Computed values

DFT (r2SCAN) gives Ta2NbAu (Cmmm, no. 65) a volume of the conventional unit cell (8 atoms) of 141.6 Å³.